According to DFT-r2SCAN, Ba3Sc2O5Se (P4/mmm, tetragonal) has a mean atomic volume of 18.2 Å³ per atom. At the rMS-RPBEl level, Al3BN2As2 (P3m1, trigonal) shows a mean atomic volume of 14.3 Å³ per atom. At the MACE-MPA-0 (machine-learned potential) level, B2 MgLi shows a mean atomic volume of 20.3 Å³ per atom. At the DFT-r2SCAN level, Hf2Zn (I4/mmm, tetragonal) shows a mean atomic volume of 19.5 Å³ per atom. According to r2SCAN+rVV10, ordered GeSe0.5S0.5 (P21/m, monoclinic) has a mean atomic volume of 22.3 Å³ per atom. At the DFT-r2SCAN level, Y4Sc3 (I4/mmm, tetragonal) shows a mean atomic volume of 29.9 Å³ per atom. According to r2SCAN+rVV10, Tl2PbInBr6 (R3, rhombohedral) has a mean atomic volume of 35.8 Å³ per atom. According to DFT-r2SCAN, Zr6RhAu (Pm-3, cubic) has a mean atomic volume of 20.4 Å³ per atom. At the DFT-HSE06 level, ordered Mg0.75Hg0.25Te (P-43m, cubic) shows a mean atomic volume of 34.1 Å³ per atom. According to LDA+SOC, KRbNaInF6 (F-43m, cubic) has a mean atomic volume of 14.9 Å³ per atom. According to r2SCAN+rVV10, RbAgPaSe3 (Cmcm, orthorhombic) has a mean atomic volume of 28.8 Å³ per atom. At the DFT-r2SCAN level, a random alloy of Pt0.75Pd0.25S (P42/m) shows a mean atomic volume of 17.3 Å³ per atom. At the DFT-r2SCAN level, TlSbTeO6 (P312, trigonal) ((0001) plane strained biaxially by -2%) shows a mean atomic volume of 16.4 Å³ per atom. At the DFT-r2SCAN level, Cu2InAlSeS3 (P1, triclinic) shows a mean atomic volume of 20.5 Å³ per atom. At the DFT-r2SCAN level, Sr2Rh3PdSn4 (P-4m2) shows a mean atomic volume of 22.5 Å³ per atom. At the SOGGA level, InAl4P5 (R3m) shows a mean atomic volume of 21.2 Å³ per atom.